DFT results

We ran r²SCAN on Sc4GeO8 (space group C2/m, #12) and found that its lowest zone-centre optic mode frequency (negative when imaginary) is 105.4 cm⁻¹, its average high-frequency dielectric constant is 4.079 and its direction-averaged n(0) is 2.020.
When In3AlPSb3 (space group R3m, #160) is calculated with MACE-MPA-0 (machine-learned potential), the lowest zone-centre optic mode frequency (negative when imaginary) is 31.62 cm⁻¹.
When WMo2Si2C5 (space group R3m, #160) is calculated with PET-OMAD-S (machine-learned potential), the lowest zone-centre optic mode frequency (negative when imaginary) is 55.52 cm⁻¹.
When Y3In3ZrTe8 (space group R-3m, #166) is calculated with PET-OMAD-S (machine-learned potential), the lowest zone-centre optic mode frequency (negative when imaginary) is 40.26 cm⁻¹.